formula  space group  theory  result
Cs2PdBr2Cl2  No. 65  r2SCAN+rVV10  hole mass (along c) 3.7 m_e; hole mass (along a) 18 m_e; hole mass (along b) 18 m_e
Cs3SbBr2F6  C2/m  r2SCAN  hole mass (along c) 4.0 m_e; hole mass (along b) 4.4 m_e; hole mass (along a) 48 m_e
Zn2ScSbO6  No. 146  r2SCAN  hole mass (in the ab plane) 3.8 m_e; hole mass (along c) 5.3 m_e
Sr6Sb3As  No. 14  r2SCAN+rVV10  hole mass (at 7° from c) 1.0 m_e; hole mass (along b) 2.7 m_e; hole mass (at 7° from the normal to the bc plane) 3.9 m_e